Calculated properties

| Crystal | Symmetry | Functional | Field gradient Vzz (Hg) [×10²¹ V/m²] | Field gradient Vzz (V) [×10²¹ V/m²] | Field gradient's asymmetry (V) | Quadrupole coupling size (V) [MHz] | Highest NQR line (V) [MHz] |
|---|---|---|---|---|---|---|---|
| HgV4Te8 | F-43m | r2SCAN+rVV10 | 0.00 | 0.36 | 0.00 | 0.450 | 0.096 |